Formula  Space group  Case  observed  Functional  Remark  Result
monoclinic Y6CN2 (131) surface  C2/m  -  -  r²SCAN  -  surface energy per unit area 1.0 J m-2
monoclinic Nb2VS6  Cm  -  -  rVV10  -  ΔEf -1.1 eV atom⁻¹
Nb5Pd4P4  I4/m  (100) surface, ending in P over Nb and NbPd  -  r²SCAN  -  mean of the two principal surface stresses (tension positive) 2.2 N/m
C12H18O2S  P-1  -  -  r2SCAN+rVV10  -  atomic volume 8 Å^3/atom
monoclinic NiAu6  C2/m  -  -  r²SCAN  -  intraband plasma frequency 5.45 eV; √⟨v_F²⟩ 6.62 ×10⁵ m/s; resistivity–mean free path product (ρλ) 12.5 ×10⁻¹⁶ Ω m²; minimum unscreened plasma frequency 4.49 eV; largest principal value of ωp 5.95 eV; ρλ product along the best axis 10.8 ×10⁻¹⁶ Ω m²
tetragonal AuCu3Zn4  P4/mmm  under +4.5% shear between [100] and [001]  -  r²SCAN  -  lowest zone-centre optic mode frequency (negative when imaginary) 75.78 cm-1
trigonal RbInSnF6  P312  -  -  r²SCAN  -  formation energy relative to the convex hull 93 meV/atom; cohesive energy 3.98 eV atom⁻¹; crystal density 3.93 g/cm3; formation energy per atom including spin-orbit coupling -2.672 eV atom⁻¹
trigonal InNbSeS  P3m1  -  -  r²SCAN  -  real permittivity ε′ at 633 nm 4.0; imaginary part of the dielectric constant at a wavelength of 633 nm 11
K3V3O8  P-3m1  -  -  r2SCAN+U  -  relative change in cell parameter a (%) for a relative volume change of 1% 0.25; % change in c per 1% change in cell volume 0.49
tetragonal ZrPd5Al  P4/mmm  -  -  r²SCAN  -  closest Pd–Al contact distance 2.50 Å; first-neighbor distance r(Pd–Pd) 2.82 Å; closest Zr–Pd contact distance 2.82 Å
orthorhombic Mg2Pd2Sn  Immm  -  -  r²SCAN  -  L* (CIELAB colour) 77; a* coordinate in CIELAB color space 3; b* 1; C* value in CIELAB color space 3
HgZnTe2  P-4m2  F on Te's site, in the growth that favours it most  -  r2SCAN+rVV10 with HSE06 band edges  -  defect formation energy ΔHD,q (q = +1, EF = EV) 0.93 eV; defect formation energy ΔHD,q (q = -1, EF = EV) 1.90 eV; defect formation energy ΔHD,q (q = -2, EF = EV) 3.46 eV; defect formation energy ΔHD,q (q = -3, EF = EV) 4.27 eV
Hf2C  P-31m  -  -  r²SCAN  -  lowest zone-centre optic mode frequency (negative when imaginary) 60.34 cm-1
hexagonal TiTe (10-11) surface  P6_3/mmc  top layer half a layer of Ti, then Te  -  r²SCAN  -  mean of the two principal surface stresses (tension positive) 0.2 N/m
orthorhombic BaLaAlO4  P2_12_12_1  -  -  r²SCAN  -  specific heat capacity at constant volume cV (T = 298 K) 0.377 J g⁻¹ K⁻¹
orthorhombic TlCuZrS3  Cmcm  -  -  r2SCAN with spin–orbit coupling  The undoped crystal's own electrons and holes change the coefficient by 10 μV/K or more up to 10¹⁹ per cm³ at 900 K, and the second set's often at heavier doping and lower temperature too. Those values hang on the gap, and on giving electrons and holes the same relaxation time. r2SCAN usually makes a gap too narrow  intrinsic a-axis thermopower at 600 K -105 μV K⁻¹; intrinsic a-axis thermopower at 900 K -128 μV K⁻¹; intrinsic Seebeck coefficient along the b axis at 600 K -693 μV K⁻¹; intrinsic Seebeck coefficient along the b axis at 900 K -165 μV K⁻¹; c-axis Seebeck coefficient αc (undoped, T = 600 K) 596 μV K⁻¹; c-axis Seebeck coefficient αc (undoped, T = 900 K) 483 μV K⁻¹
rhombohedral Ba3Rh7P2  R-3m  -  -  r²SCAN  -  Ba-5d N(EF) per eV per Ba atom 0.33; Rh-4d N(EF) per eV per Rh atom 0.66; P-3p N(EF) per eV per P atom 0.34
triclinic CaPuO2(SeO3)2  P-1  -  -  r²SCAN  -  density-of-states mass of conduction electrons 11 m_0; effective density of states at the conduction band edge at room temperature 9.7e+20 cm^-3; separation between the lowest conduction band and the next one of the same spin 0.01 eV; separation between the spin-up and spin-down conduction band minima 0.34 eV; effective mass (holes) 7.0 m_0; valence-band density-of-states effective mass 4.6 m_0
monoclinic Tl2CrS3  C2/c  -  -  r2SCAN+rVV10  -  formation energy relative to the convex hull 111 meV/atom; cohesive energy 3.52 eV atom⁻¹; crystal density 6.26 g/cm3; formation energy per atom including spin-orbit coupling -0.520 eV atom⁻¹
Ac6MoO12  R-3  -  -  r2SCAN shifted to the HSE06 gap  -  static refractive index n(0) 2.07; optical permittivity ε_opt 4.29; RI at 589 nm 2.14; long-wavelength Δn 0.046; birefringence Δn at 589 nm 0.054; V-number 20
Heusler Co2TiSn  Fm-3m  -  -  r²SCAN  -  main Raman peak position 211 cm-1
monoclinic Mn2SnF6  C2/m  -  -  r2SCAN+U  -  MFA critical temperature Tc 33 K; Curie-Weiss temperature θCW -19 K
monoclinic InGa5Te3Se3  Cm  [010] axis strained uniaxially by -2%  -  r2SCAN+D3(BJ)  -  calculated bandgap 1.5 eV
Ca2SnO4  Pbam  -  band gap = 5.05 eV  r²SCAN  -  calculated bandgap 3.5 eV